First-principles data

## ReGaSi (space group P4/nmm)
r2SCAN meta-GGA results
cell volume V: 87.36 Å³
number of formula units Z: 2

## NaBaAu$_{2}$Sb$_{2}$ (space group P$\bar{3}$m1)
r2SCAN+rVV10 results
cell volume V: 163.6 Å³
number of atoms in the cell: 6

## ordered Zr$_{1.5}$Ti$_{0.5}$CPb (space group P3m1)
PET-MAD-S 1.6 (machine-learned potential) results
cell volume V (8 atoms): 143.3 Å³

## TaSi$_{2}$C$_{3}$ (space group P3m1)
r2SCAN meta-GGA results
cell volume V: 66.01 Å³
number of formula units Z: 1

## Ti$_{2}$FeCo$_{3}$GaGe (space group P4/nmm)
r2SCAN meta-GGA results
cell volume V (Z = 2): 196.0 Å³
volume per atom: 12.25 Å³

## AlVO3 (space group R3c)
r2SCAN+U results
cell volume V (hexagonal axes, Z = 6): 279.9 Å³

## ordered Zr$_{0.5}$Ti$_{0.5}$O$_{2}$ (space group Pmc2$_{1}$)
MACE-MPA-0 (machine-learned potential) results
remark: doubtful
cell volume V (12 atoms): 234.1 Å³

## Rb2NbSeCl5 (space group I4mm)
PET-MAD-S 1.6 (machine-learned potential) results
cell volume V: 524.4 Å³
number of formula units Z: 2

## tetradymite-type Sb$_{2}$Te$_{2}$S (space group R$\bar{3}$m)
r2SCAN meta-GGA results
cell volume V (hexagonal axes, Z = 3): 468.0 Å³
volume per atom: 31.20 Å³

## Nb$_{3}$Ti$_{2}$Mo (space group Amm2)
PET-OMat-S (machine-learned potential) results
cell volume V: 208.7 Å³
number of formula units Z: 2

## RbNaO (space group P4/nmm)
r2SCAN meta-GGA results
cell volume V: 106.6 Å³
number of formula units Z: 2
volume per atom: 17.77 Å³

## Y$_{2}$MgO$_{2}$Se$_{2}$ (space group R$\bar{3}$m)
r2SCAN+rVV10 results
cell volume V (hexagonal axes): 378.0 Å³
number of formula units Z: 3

## LaGdBiO$_{2}$ (space group P4/mmm)
MACE-MPA-0 (machine-learned potential) results
cell volume V (10 atoms): 224.6 Å³

## CrC$_{2}$O$_{4}$·2H$_{2}$O (space group I222)
r2SCAN+U+rVV10 results
cell volume V: 303.4 Å³
number of formula units Z: 2

## C2HgN2S2 (space group C2/m)
r2SCAN+rVV10+SOC results
cell volume V (14 atoms): 267.9 Å³

## Cd$_{3}$SeTe$_{2}$ (space group I$\bar{4}$m2)
DFT (PBE) results
cell volume V (Z = 2): 411.6 Å³

## Pb$_{6}$S$_{5}$Se (space group C2/m)
r2SCAN meta-GGA results
cell volume V (Z = 2): 651.1 Å³

## Ni (space group Fm-3m)
DFT (PBE) results
cell volume V: 43.56 Å³
number of atoms in the cell: 4
volume per atom: 10.89 Å³

## SrMgAu$_{2}$Ga$_{2}$ (space group P$\bar{3}$m1)
DFT (PBEsol) results
cell volume V (Z = 1): 125.9 Å³
volume per atom: 20.98 Å³

## CsLi$_{2}$I$_{3}$ (space group Immm)
DFT (PBE) results
cell volume V: 457.4 Å³
number of atoms in the cell: 12
volume per atom: 38.11 Å³

## Mg3TiO4 (space group P-3m1)
r2SCAN+U results
cell volume V: 232.3 Å³
number of formula units Z: 3
volume per atom: 9.680 Å³

## Cd$_{2}$N$_{2}$Se$_{3}$S$_{3}$ (space group P1)
HSE06+D3(BJ) results
cell volume V: 187.3 Å³
number of formula units Z: 1

## InAuO$_{2}$ (space group P6$_{3}$/mmc)
SCAN results
cell volume V: 117.4 Å³
number of atoms in the cell: 8

## CaIn$_{4}$BiSb (space group Cm)
DFT (PBEsol) results
cell volume V (14 atoms): 373.8 Å³
volume per atom: 26.70 Å³

## Ni$_{2}$Si (space group P$\bar{6}$2m)
r2SCAN meta-GGA results
cell volume V: 96.48 Å³
number of formula units Z: 3

## SnSi3 (space group Pmmn)
r2SCAN+rVV10 results
cell volume V: 186.0 Å³
number of atoms in the cell: 8

## LiThNTe (space group R$\bar{3}$m)
DFT (PBEsol) results
cell volume V (hexagonal axes, Z = 6): 500.2 Å³

## cubic Laves phase LuAl$_{2}$
PBEsol+SOC results
cell volume V (24 atoms): 451.7 Å³
volume per atom: 18.82 Å³

## Ti$_{2}$WGe$_{2}$ (space group P4/mbm)
r2SCAN meta-GGA results
cell volume V: 154.8 Å³
number of formula units Z: 2

## Cs$_{3}$Na$_{2}$TaO$_{5}$ (space group C2/c)
r2SCAN meta-GGA results
cell volume V (44 atoms): 877.4 Å³

## Y$_{3}$AlN$_{4}$ (space group R3m)
MS-PBEl results
cell volume V (hexagonal axes): 394.7 Å³
number of atoms in the cell: 24

## HfPd$_{5}$ (space group F$\bar{4}$3m)
MACE-MPA-0 (machine-learned potential) results
cell volume V: 400.7 Å³
number of formula units Z: 4